| formula | space group | theory | remark | result |
|---|---|---|---|---|
| cubic Ag12Sb4S13 | I-43m | DFT (r2SCAN) | - | conventional cell volume (Z = 2) 1395 Å³ |
| MoPtSe4 | P-6m2 | DFT (LDA) | - | conventional cell volume (6 atoms) 117.6 Å³ |
| tetragonal Ag2GeMoN4 | I-4 | SOGGA | - | conventional cell volume (Z = 2) 210.7 Å³ |
| monoclinic NaCsGe2F6 | Pm | DFT (r2SCAN) | - | conventional cell volume 231.7 Å³; number of formula units Z 1 |
| AgSn3 | Pm-3m | PBE+D3 | - | conventional cell volume (4 atoms) 101.6 Å³ |
| monoclinic NiAl2Li3O6 | C2/m | PET-OMat-S (machine-learned potential) | - | conventional cell volume (24 atoms) 201.4 Å³ |
| rhombohedral Mg2AsCl | R3m | DFT-PBE | - | conventional cell volume (hexagonal axes) 328.4 Å³; number of formula units Z 3 |
| Nd2Sn2O7 | Fd-3m | r2SCANh | - | conventional cell volume 1187 Å³; number of formula units Z 8; volume per atom 13.49 Å³ |
| L12 Al3Y | - | MACE-MPA-0 (machine-learned potential) | - | conventional cell volume 77.66 Å³; number of atoms in the cell 4 |
| monoclinic InTlLi2I4 | P2/m | DFT (r2SCAN) | - | conventional cell volume 277.7 Å³; number of formula units Z 1 |
| monoclinic Si4Ge3Sn | Pm | GFN1-xTB (tight binding) | - | conventional cell volume 190.9 Å³; number of formula units Z 1 |
| VFePt2 | Pmmn | DFT-PBEsol | doubtful | conventional cell volume 107.5 Å³; number of atoms in the cell 8 |